DFT (r2SCAN) run on AgPt2Hf [P4/mmm], neutral carbon interstitial (C_i), 32-atom cell finished: electronic density of states near the Fermi level (within about 0.4 eV) = 0.267 states/eV per atom
DFT (r2SCAN) run on Y0.5Mg0.5B2 [P6/mmm], random alloy finished: mixing energy = 27.8 meV per atom, mixing enthalpy interaction parameter = 0.334 eV per shared site, density = 3.94 g/cc, relative volume of mixing ΔV_mix/V_Vegard = 1.7 %